Simulation summary

BiCu$_2$GaSe$_4$ (I$\bar{4}$2m, No. 121) by r2SCAN+rVV10 and r2SCAN -> ν of the strongest IR band 229 cm^-1, absolute infrared intensity of the most intense band 372 km/mol, total infrared intensity 1164 km/mol, ω$_{LO}$,max 246 cm^-1
Ca$_4$SbPO (I4mm, No. 107), T/K = 300 by r2SCAN -> phonon frequency at 50% of cumulative κ$_{lat}$ (grain size 100 nm) 68 cm^-1, phonon frequency at 90% of cumulative κ$_{lat}$ (grain size 100 nm) 299 cm^-1
Al3Mo2Cu (P4/mmm) by r2SCAN-L -> DOS near E$_F$ (about ±0.2 eV) 0.542 states/eV per atom
LiMoP$_2$O$_7$ (P2$_1$, No. 4) by HSE06 -> theoretical direct band gap 4.40 eV